* Sr3In4Sn2 in C2/m: DFT (r2SCAN) field gradient Vzz (Sn) -18.0 ×10²¹ V/m², field gradient's asymmetry (Sn) 0.33
* SnGe2As3 in C2/m: r2SCAN+rVV10 field gradient Vzz (Sn) -5.31 ×10²¹ V/m², field gradient's asymmetry (Sn) 0.82
* Co(H2PO4)2·2H2O in P2_1/c: r2SCAN+U+rVV10 field gradient Vzz (Co) -10.4 ×10²¹ V/m², field gradient's asymmetry (Co) 0.49, quadrupole coupling size (Co) 105 MHz, highest NQR line (Co) 22.0 MHz, field gradient Vzz (P) 3.16 ×10²¹ V/m², field gradient's asymmetry (P) 0.96
* Na6TlCl8 in Fm-3m: r2SCAN+rVV10 field gradient Vzz (Na) 0.107 ×10²¹ V/m², field gradient's asymmetry (Na) 0.56, quadrupole coupling size (Na) 0.268 MHz, highest NQR line (Na) 0.141 MHz, field gradient Vzz (Tl) 0.117 ×10²¹ V/m², field gradient's asymmetry (Tl) 0.00
* ZnGa4Al2 in P21/m: DFT (r2SCAN) field gradient Vzz (Zn) -3.67 ×10²¹ V/m², field gradient's asymmetry (Zn) 0.41, quadrupole coupling size (Zn) 10.8 MHz, highest NQR line (Zn) 3.15 MHz
* Ac3MnRe2N8 in P-3m1: DFT (r2SCAN) field gradient Vzz (Mn) -1.62 ×10²¹ V/m², field gradient's asymmetry (Mn) 0.00, quadrupole coupling size (Mn) 12.9 MHz, highest NQR line (Mn) 3.87 MHz, field gradient Vzz (Re) -20.1 ×10²¹ V/m², field gradient's asymmetry (Re) 0.00
* Ba3Sr4In4 in Immm: DFT (r2SCAN) field gradient Vzz (Sr) 1.81 ×10²¹ V/m², field gradient's asymmetry (Sr) 0.09, quadrupole coupling size (Sr) 13.3 MHz, highest NQR line (Sr) 2.22 MHz
* AlTiW2O8 in P-1: r2SCAN+U field gradient Vzz (Al) 1.08 ×10²¹ V/m², field gradient's asymmetry (Al) 0.76, quadrupole coupling size (Al) 3.84 MHz, highest NQR line (Al) 1.06 MHz, field gradient Vzz (Ti) 2.21 ×10²¹ V/m², field gradient's asymmetry (Ti) 0.77
* HgSe in P63/m: r2SCAN+rVV10 field gradient Vzz (Se) -13.2 ×10²¹ V/m², field gradient's asymmetry (Se) 0.43
* MnSb2O6 in P42/mnm: r2SCAN+U field gradient Vzz (Mn) 2.42 ×10²¹ V/m², field gradient's asymmetry (Mn) 0.55, quadrupole coupling size (Mn) 19.3 MHz, highest NQR line (Mn) 5.51 MHz, field gradient Vzz (Sb) -3.73 ×10²¹ V/m², field gradient's asymmetry (Sb) 0.23
* Rh2CuGe in P4/mmm: DFT (r2SCAN) field gradient Vzz (Ge) 4.70 ×10²¹ V/m², field gradient's asymmetry (Ge) 0.00, quadrupole coupling size (Ge) 22.3 MHz, highest NQR line (Ge) 3.72 MHz
* BaIrSb2 in Cmcm: r2SCAN+rVV10 field gradient Vzz (Ba) -1.75 ×10²¹ V/m², field gradient's asymmetry (Ba) 0.99, quadrupole coupling size (Ba) 10.0 MHz, highest NQR line (Ba) 5.75 MHz